Computed values

Q: What does r2SCAN give for Y₃NiPt₂Sn₃ (P-62m)?
A: The interband ε2 (0.5 eV) is 16, the interband ε2 (0.75 eV) is 19, the interband ε2 (1 eV) is 34, the interband ε2 (1.25 eV) is 31, the interband ε2 (1.5 eV) is 27 and the interband ε2 (2 eV) is 21.

Task: estimate the HISS result for HfRuVSi₂ (I-4m2) (remark: doubtful).
Answer: lowest optical phonon at the zone centre (negative if imaginary) 124.1 cm⁻¹